Simulation summary

rhombohedral CsTa3O6 [R-3] / r²SCAN+rVV10 / total magnetic moment per formula unit 0.00 μB
MnFePd6 [P4/mmm] / r2SCAN meta-GGA / total magnetic moment per formula unit 9.3 μB
hexagonal YbGa2 [P63/mmc] / r2SCAN meta-GGA / total magnetic moment per formula unit 0.00 μB
monoclinic LuHfHO3 [P21] / DFT (PBE) / total magnetic moment per formula unit 0.00 μB